Computed values

compound	space group	functional	result
Pt2RuLa3	#123	r²SCAN	energy above hull 111 meV/atom; cohesive energy 5.73 eV/atom; states at Fermi level 0.45 per eV per atom; unenhanced Sommerfeld coefficient 6.36 mJ/(mol K²); density 10.59 g/cm³; formation energy with spin-orbit coupling -0.788 eV/atom
ZrRuAu2	P4/mmm	PBEsol+DMFT	electronic heat capacity coefficient γ 1.472 mJ/(mol K²)